Computed values

* tantalum diselenide (P6_3/mmc), 2D form, thickness of 5 layers: PBE+D3(BJ) cleavage energy Ecl 0.6 J/m^2